Computed values

orthorhombic RuB2, (100) biaxial strain, ε∥ = +1%, ε⊥ = 0; HSE06; lowest ω_opt(Γ) (< 0 if imaginary): 149.2 cm⁻¹
CuNiCoFeO4 (P2/c); r2SCAN+U; ρ: 5.99 g cm⁻³; energy relative to competing phases: 30 meV per atom
monoclinic UY2Ca3N6 (C2/m); r²SCAN; NN U–N separation: 2.21 angstrom; NN Y–N separation: 2.42 angstrom; NN Ca–N separation: 2.50 angstrom
PdTi6S12 (C2/m); r²SCAN; E_form: -1.44 eV per atom
calcite-type ScBO3, (01-12) surface, a half-occupied layer of O termination above a half-occupied layer of BO, a half-occupied layer of O and Sc, from the bulk band edges; HSE06; VBM depth below vacuum: 9.24 eV
orthorhombic IrSi, F interstitial defect; r²SCAN (remark: with the framework broken); binding energy of an extra fluorine atom to the host lattice: -0.02 eV
AuSn2S (R-3m); r²SCAN; worst-axis ρ0λ: 13.7 ×10⁻¹⁶ Ω m²
BiIn2GaS6 (P21/m), V on Ga's site; HSE06; charge-state transition level (2+/+) referenced to the VBM: 0.52 eV; charge-state transition level (2+/+) under the CBM: 2.20 eV; charge-state transition level (+/0) referenced to the VBM: 0.74 eV; charge-state transition level (+/0) under the CBM: 1.98 eV; charge-state transition level (0/-) referenced to the VBM: 2.31 eV; charge-state transition level (0/-) under the CBM: 0.41 eV
cubic MnZn3Se4 (P-43m); r²SCAN; n-type DOS effective mass: 0.17 mₑ; Nc at room temperature: 1.8e+18 cm⁻³; energy difference from the first conduction band to the next with the same spin: 0.57 eV; hole mass: 0.69 mₑ; hole density-of-states effective mass: 2.8 mₑ; 300 K effective density of valence-band states NV: 1.2e+20 cm⁻³
monoclinic InLi2I3 (C2/m); r2SCAN+rVV10; convex hull distance ΔE_hull: 49 meV per atom; cohesive energy of the solid: 2.74 eV per atom; ρ: 4.01 g cm⁻³; formation energy per atom including spin-orbit coupling: -1.019 eV per atom
trigonal Al5InAs3Sb3 (P3m1), neutral Al on the Sb site (site 3 of 3), simulation box of 36 atoms; M05 (remark: doubtful: the moment doesn't fit the electron count, so bands are partly filled on this k-mesh); total magnetization of the cell: 1 Bohr magnetons; maximum site-projected spin moment: 0.096 Bohr magnetons
BaCuF4 (Cmc21); r²SCAN; mh* along a: 1.1 mₑ; c-axis hole effective mass: 15 mₑ
Na4SnSe4 (P-421c), (101) surface, 10.8 Å film; HSEsol; VBM depth below vacuum: 5.30 eV
monoclinic C9H4FeN2O4 (P2_1/c), (10-3) surface, O (out of ON) termination above H, C (out of FeC2ON), a half-occupied layer of C4O2H2, FeCON (out of FeC2ON), C2OH, ON, C6H2, N (out of ON) and C2OH, from the bulk band edges; r2SCAN+rVV10; VBM depth below vacuum: 4.76 eV
orthorhombic Al3La2Si (Pmm2); r²SCAN; average net Bader charge per La atom: 1.37 e; average net Bader charge per Al atom: -0.14 e; average net Bader charge per Si atom: -2.32 e
CaAg2ZnF8 (P-1); r²SCAN; largest sphere-integrated spin magnetic moment: 0.57 Bohr magnetons
P63/mmc Ti3Al(20-21) on Pnnm RuAs2(010); r2SCAN+rVV10 (remark: this method failed a lab check: work of separation); ideal work of separation: 3.44 J m-2
MgCu2-type Pt2Nd; HSE06; calculated band gap: 0.00 eV
tetragonal AuAgF4 (I4/mcm), conduction electrons; r2SCAN with spin–orbit coupling (remark: The undoped crystal's own electrons and holes change the coefficient by 10 μV/K or more up to 10¹⁸ per cm³ at 900 K, and the second set's often at heavier doping and lower temperature too. Those values hang on the gap, and on giving electrons and holes the same relaxation time. r2SCAN usually makes a gap too narrow. HSE06 gives these bands a gap of 2.66 eV); Seebeck coefficient S at room temperature and doping concentration 1e+18 cm⁻³: -630 μV K⁻¹; Seebeck coefficient S at room temperature and doping concentration 1e+19 cm⁻³: -433 μV K⁻¹; Seebeck coefficient S at room temperature and doping concentration 1e+20 cm⁻³: -247 μV K⁻¹; Seebeck coefficient S at room temperature and doping concentration 1e+21 cm⁻³: -103 μV K⁻¹
monoclinic AgNH3Br (P2_1/m); r2SCAN+rVV10; convex hull distance ΔE_hull: 64 meV per atom; cohesive energy of the solid: 3.17 eV per atom; ρ: 4.24 g cm⁻³
rhombohedral GaRhV3Nb3 (R3); PBEsol; E_form: -0.24 eV per atom
monoclinic PuCa2RbCl8 (P2/m); r2SCAN+rVV10; E_form: -2.57 eV per atom
rhombohedral AgNO3 (R3c), vacancy on the Ag sublattice; r2SCAN with HSE06 band edges (remark: further charges may be stable); charge-state transition level (0/-) referenced to the VBM: 1.35 eV; charge-state transition level (0/-) under the CBM: 2.23 eV
hexagonal Sn2MnTi6 (P-62m); r²SCAN; unscreened plasma frequency: 1.58 eV; vF,rms: 1.61 ×10⁵ m/s; ρ0λ product: 34.1 ×10⁻¹⁶ Ω m²; minimum unscreened plasma frequency: 1.41 eV; ħω_p (max): 1.88 eV; resistivity–mean free path product along the best axis: 28.0 ×10⁻¹⁶ Ω m²